Calculated properties

## cubic Ga12CrDy4 (Im-3m)
r²SCAN results
energy above the hull (EAH): 19 meV per atom
DOS(EF): 0.31 per eV per atom
unrenormalized Sommerfeld coefficient γ0: 12.2 mJ/(mol K²)
ρ_calc: 8.07 g/cc
net magnetisation without the 4f contribution: 3.13 μB per formula unit

## orthorhombic ZnCu2Sr (Pmmn)
r²SCAN results
energy above the hull (EAH): 23 meV per atom
E_coh: 2.90 eV/atom
DOS(EF): 0.47 per eV per atom
unrenormalized Sommerfeld coefficient γ0: 4.48 mJ/(mol K²)
ρ_calc: 5.65 g/cc

## rhombohedral Y8GeSe3S3 (R-3m)
r²SCAN results
energy above the hull (EAH): 16 meV per atom
E_coh: 5.45 eV/atom
DOS(EF): 0.37 per eV per atom
unrenormalized Sommerfeld coefficient γ0: 13.1 mJ/(mol K²)
ρ_calc: 5.13 g/cc

## Ca3Au2Zn2As4 (P-3m1)
r²SCAN results
energy above the hull (EAH): 22 meV per atom
E_coh: 3.39 eV/atom
DOS(EF): 0.03 per eV per atom
unrenormalized Sommerfeld coefficient γ0: 0.8 mJ/(mol K²)
ρ_calc: 6.49 g/cc
heat of formation with spin-orbit effects included: -0.893 eV/atom

## monoclinic CuRbCl3 (C2/c)
r2SCAN+rVV10 results
CV,m at 50 K: 52.0 J/(mol K)
CV,m at 100 K: 88.5 J/(mol K)
CV,m at 200 K: 112.5 J/(mol K)
CV,m at 298 K: 119.0 J/(mol K)
CV,m at 600 K: 123.0 J/(mol K)
CV,m at 1000 K: 124.0 J/(mol K)

## orthorhombic BiMgCa2As (Cmc2_1)
GGA-PBEsol results
frequency of the lowest Γ-point optical mode (negative values denote imaginary frequencies): 50.75 cm⁻¹
directionally averaged linear coefficient of thermal expansion (CTE) at room temperature: 16.93 ppm/°C
Gruneisen gamma at room temperature: 1.395
constant-pressure heat capacity at room temperature: 121.25 J/(mol K)
entropy at 298.15 K: 188.50 J/(mol K)

## Hg4TeS3 (Pmn21)
r2SCAN+rVV10, harmonic results
band-edge frequency ratio f_upper/f_lower of the first phononic bandgap calculated with r2SCAN (1 if no gap exists): 1.27
E_ZPE (r2SCAN): 24.0 meV per atom
harmonic vibrational entropy at 298 K from r2SCAN: 384.8 J/(mol K)

## NiAl2O4 (P4122)
r2SCAN+U results
vibrational entropy at 50 K: 1.4 J/(mol K)
vibrational entropy at 100 K: 11.2 J/(mol K)
vibrational entropy at 200 K: 47.6 J/(mol K)
vibrational entropy at 298 K: 87.5 J/(mol K)
vibrational entropy at 600 K: 184.8 J/(mol K)
vibrational entropy at 1000 K: 268.1 J/(mol K)
experimental value: NiAl2O4 (Fd-3m): standard entropy 98.4 J/(mol K) (298 K)

## orthorhombic In6Sc5Y (Immm)
r²SCAN results
energy above the hull (EAH): 11 meV per atom
E_coh: 3.78 eV/atom
DOS(EF): 0.56 per eV per atom
unrenormalized Sommerfeld coefficient γ0: 15.7 mJ/(mol K²)
ρ_calc: 6.03 g/cc

## amorphous Si68Al21Y11 oxide
r2SCAN+rVV10 results
remark: a learned potential made the glass
phonon contribution to the entropy at room temperature: 1.79 k_B per atom
zero-point energy: 97.8 meV per atom

## delafossite PdCoO2 (R-3m)
r2SCAN+U results
specific heat capacity at room temperature: 0.359 J g⁻¹ K⁻¹
electronic heat capacity: 0.4 J/(mol K)

## hexagonal GaTi2Zr2C3 (P6_3/mmc)
PET-MAD, by thermodynamic integration results
melting temperature from a universal interatomic potential: 2573 K
heat of fusion by a universal potential: 360.0 kJ/mol
relative volume change upon melting from a universal machine-learning interatomic potential: 5.8 %

## Cu4Au5Ga2 (C2/m)
r²SCAN results
energy above the hull (EAH): 41 meV per atom
E_coh: 3.56 eV/atom
DOS(EF): 0.27 per eV per atom
unrenormalized Sommerfeld coefficient γ0: 7.2 mJ/(mol K²)
ρ_calc: 13.87 g/cc
heat of formation with spin-orbit effects included: -0.083 eV/atom

## monoclinic InZnRhLa2 (P2_1/m)
r²SCAN results
energy above the hull (EAH): 51 meV per atom
E_coh: 4.08 eV/atom
DOS(EF): 0.47 per eV per atom
unrenormalized Sommerfeld coefficient γ0: 5.50 mJ/(mol K²)
ρ_calc: 7.28 g/cc

## TiTa2W3N6 (P3m1)
PBEsol+DMFT results
γel: 13.16 mJ/(mol K²)

## cubic RhPSe (P2_13)
r²SCAN results
CV,m at 50 K: 8.4 J/(mol K)
CV,m at 100 K: 30.9 J/(mol K)
CV,m at 200 K: 56.4 J/(mol K)
CV,m at 298 K: 65.4 J/(mol K)
CV,m at 600 K: 72.3 J/(mol K)
CV,m at 1000 K: 73.8 J/(mol K)

## MgTe (P63/mmc), element: Te
r2SCAN+rVV10, harmonic results
band-edge frequency ratio f_upper/f_lower of the first phononic bandgap calculated with r2SCAN (1 if no gap exists): 1.2
E_ZPE (r2SCAN): 25.5 meV per atom
harmonic vibrational entropy at 298 K from r2SCAN: 77.0 J/(mol K)
Te phonon band center from r2SCAN: 94 cm⁻¹
tellurium mean force constant ⟨F⟩ calculated with r2SCAN: 77 N/m
1D u_rms(Te) at 0 K (r2SCAN): 0.04 angstrom
experimental value: MgTe (hexagonal, P63mc): standard entropy 74.5 J/(mol K) (298 K)

## tetragonal ZnCu4Pd4 (I4/mmm)
r²SCAN results
energy above the hull (EAH): 56 meV per atom
E_coh: 3.92 eV/atom
DOS(EF): 0.31 per eV per atom
unrenormalized Sommerfeld coefficient γ0: 6.57 mJ/(mol K²)
ρ_calc: 10.4 g/cc

## trirutile Fe2LiF6 (P4_2nm)
r2SCAN+U results
CV,m at 50 K: 27.9 J/(mol K)
CV,m at 100 K: 84.6 J/(mol K)
CV,m at 200 K: 157.5 J/(mol K)
CV,m at 298 K: 188.1 J/(mol K)
CV,m at 600 K: 214.2 J/(mol K)
CV,m at 1000 K: 220.5 J/(mol K)

## cubic AlFeCuTi (F-43m)
PBEsol+DMFT results
γel: 10.776 mJ/(mol K²)

## tetragonal ZnPt4Ca2Ge3 (P-4m2)
r²SCAN results
energy above the hull (EAH): 0.0 meV per atom
E_coh: 4.84 eV/atom
DOS(EF): 0.50 per eV per atom
unrenormalized Sommerfeld coefficient γ0: 11.8 mJ/(mol K²)
ρ_calc: 10.21 g/cc
heat of formation with spin-orbit effects included: -0.823 eV/atom

## cubic In2Pd2O7 (Fd-3m)
r²SCAN results
vibrational entropy at 50 K: 10 J/(mol K)
vibrational entropy at 100 K: 44 J/(mol K)
vibrational entropy at 200 K: 122 J/(mol K)
vibrational entropy at 298 K: 195 J/(mol K)
vibrational entropy at 600 K: 355 J/(mol K)
vibrational entropy at 1000 K: 488 J/(mol K)

## Co3Ni4 (R3), +4.5% shear strain between [1-100] and [0001]
PBEsol+DMFT results
γel: 130.62 mJ/(mol K²)

## tetragonal GaNi2Pd (P4/mmm), +0.8% biaxial strain in the (110) plane
PBEsol+DMFT results
γel: 26.560 mJ/(mol K²)